DFT results

We ran PBEsol on Ba2InSbTe5 [Cmc21] and found that its conventional cell volume is 1265 Å³, its number of atoms in the cell is 36 and its volume per atom is 35.15 Å³.
When rock-salt NbC [Fm-3m] is calculated with PBEsol, the unit cell volume is 88.85 Å³ and the number of atoms in the cell is 8.
We ran MACE-MPA-0 (machine-learned potential) on TiVPd4 [C2/m] and found that its volume of the conventional unit cell is 180.3 Å³ and its number of formula units Z is 2.
When CaGa3Al4 [P4/mmm] is calculated with PBEsol, the cell volume V is 154.6 Å³, the number of atoms in the cell is 8 and the volume per atom is 19.32 Å³.
When Ni3AgN [Pm-3m] is calculated with PBEsol, the volume of the conventional unit cell is 53.54 Å³, the number of formula units Z is 1 and the volume per atom is 10.71 Å³.
We ran PET-OMat-S (machine-learned potential) on NaAg2AlF6 [Fm-3m] and found that its conventional cell volume (Z = 4) is 525.4 Å³.
When MoPd4 [I4/m] is calculated with MEAM (force field), the unit cell volume (Z = 2) is 148.1 Å³.
When RuBe3 [Fm-3m] is calculated with r2SCAN, the conventional cell volume (16 atoms) is 150.2 Å³.
We ran MACE-MPA-0 (machine-learned potential) on Cd6S4TeSe [R3] and found that its unit cell volume (hexagonal axes, 36 atoms) is 1026 Å³ and its volume per atom is 28.50 Å³.
When CrB4 [Immm] is calculated with SevenNet-0 (machine-learned potential), the unit cell volume (10 atoms) is 74.43 Å³.
We ran HSEsol on ZnCu2SnTe3Se [Cm] and found that its cell volume (16 atoms) is 424.0 Å³.
When MgHg2ZnTe4 [P-4m2] is calculated with CHGNet 0.3.0 (machine-learned potential), the unit cell volume is 273.8 Å³, the number of atoms in the cell is 8 and the volume per atom is 34.22 Å³.
When RhAl [P4/mmm] is calculated with LDA, the unit cell volume is 25.86 Å³ and the number of atoms in the cell is 2.
We ran CHGNet 0.3.0 (machine-learned potential) on WMo [Imma] and found that its unit-cell volume is 128.5 Å³ and its number of atoms in the cell is 8.
We ran LDA on epsilon-Mn and found that its conventional cell volume is 20.21 Å³, its number of atoms in the cell is 2 and its volume per atom is 10.10 Å³.
We ran r²SCAN+U on CsTlNpBr6 [P-31c] and found that its unit cell volume is 753.8 Å³ and its number of formula units Z is 2.
We ran r2SCAN on Ag9Zn2Si2 [I-43m] and found that its cell volume V (Z = 4) is 855.4 Å³.
We ran PBE on Sr2PtO2S2 [I4/mmm] and found that its cell volume is 259.7 Å³, its number of atoms in the cell is 14 and its volume per atom is 18.55 Å³.
We ran r2SCAN on Ni6AuZnN2 [Fm-3m] and found that its conventional cell volume (Z = 4) is 426.8 Å³.
We ran r2SCAN on In8AsP2Sb5 [Cm] and found that its unit cell volume (32 atoms) is 1020 Å³ and its volume per atom is 31.86 Å³.
When ZrAuSn [Pnma] is calculated with TM, the unit cell volume (Z = 4) is 243.3 Å³ and the volume per atom is 20.27 Å³.
We ran LDA on Pb2Si4C3Ge3 [P3m1] and found that its unit cell volume (12 atoms) is 207.8 Å³ and its volume per atom is 17.32 Å³.
When SrZn2Sb2 [P-4m2] is calculated with PBE, the unit cell volume (Z = 1) is 138.8 Å³.
When Sc2RhZn3 [R-3m] is calculated with r2SCAN, the conventional cell volume (hexagonal axes) is 292.2 Å³, the number of formula units Z is 3 and the volume per atom is 16.23 Å³.
When HfGe [Cmcm] is calculated with MACE-MPA-0 (machine-learned potential), the cell volume (8 atoms) is 147.2 Å³ and the volume per atom is 18.40 Å³.
When bcc Ag is calculated with MACE-MPA-0 (machine-learned potential), the unit-cell volume (2 atoms) is 36.52 Å³.
When Ni3GeSe4 [Fmm2] is calculated with r2SCAN, the volume of the unit cell (Z = 4) is 630.7 Å³.
When AgScAu2Si2 [Amm2] is calculated with PET-MAD-S 1.6 (machine-learned potential), the cell volume (12 atoms) is 208.9 Å³.
We ran PET-MAD-S 1.6 (machine-learned potential) on SrTaH7 [P21/m] and found that its conventional cell volume is 178.2 Å³ and its number of formula units Z is 2.
When ZnTa2O6 [Imm2] is calculated with r2SCAN, the unit cell volume is 216.9 Å³ and the number of atoms in the cell is 18.
When 1T-SnSe2 [P-3m1] is calculated with PBE+D3(BJ), the cell volume V (3 atoms) is 76.40 Å³ and the volume per atom is 25.47 Å³.
When Zn3PI3 [Pm] is calculated with r²SCAN+D4, the unit cell volume (Z = 1) is 206.4 Å³.